compound & symmetry & case & theory & result \\
\hline
PbB12H12 & P31c & - & DFT-r2SCAN & EFG V$_{zz}$ (Pb) -6.15 ×10²¹ V/m²; EFG asymmetry (Pb) 0.00 \\
orthorhombic CdNiF$_4$(100) slab & Cmmm, orthorhombic & 10.4 Å film & DFT-PBEsol & largest local spin magnetic moment μ$_{spin}$ 1.673 μB \\
tetragonal CuCd$_2$GaTe$_4$ & I$\bar{4}$2m, tetragonal & - & r2SCAN+rVV10 & dω/dP of the highest-frequency phonon 6.3 cm-1/GPa; −∂ln ν/∂ln V for the topmost phonon mode 1.59; minimum mode Grüneisen parameter γ$_{min}$ (ω ≥ 50 cm-1) -0.6; volumetric elastic modulus 49 GPa \\
tetragonal InCrSbO$_6$ & P4$_2$nm, tetragonal & - & r2SCAN+U & magnitude of the Cr quadrupole coupling constant 33.7 MHz; frequency of the uppermost Cr NQR line 17.1 MHz; EFG V$_{zz}$ (Sb) 4.91 ×10²¹ V/m²; EFG asymmetry (Sb) 0.20; magnitude of the Sb quadrupole coupling constant 64.4 MHz; frequency of the uppermost Sb NQR line 19.2 MHz \\
orthorhombic CsTi$_4$Ge$_4$Te$_4$ & Cmmm, orthorhombic & - & DFT-r2SCAN & G 26 GPa; Young modulus 65 GPa \\
PtGeTe & P213 & - & DFT-r2SCAN & energy above the convex hull 29 meV/atom; cohesive energy (E$_{coh}$) 4.42 eV/atom; mass density 10.52 g cm⁻³; formation energy with SOC -0.459 eV/atom \\
rhombohedral Sr$_3$InIrO$_6$ & R$\bar{3}$c, rhombohedral & - & r2SCAN with the gap of HSE06, with independent particles & extinction coefficient κ of the film at a wavelength of 248 nm 0.30; film refractive index at 248 nm 2.37 \\
monoclinic Zr$_2$Cr$_4$Al$_3$C$_3$ & C2/c, monoclinic & - & DFT-r2SCAN & G 130 GPa; Young modulus 303 GPa; Poisson coefficient 0.16; mass density 5.51 g cm⁻³; bulk modulus 150 GPa; elastic anisotropy index Aᵁ 0.01 \\